Simulation summary

Formula  Space group  Theory  net magnetic moment μ [μB per atom]
Ba2CdS3  #62  r²SCAN+rVV10  0.00
ScCrTeO6  #163  hybrid DFT (HSE06)  0.00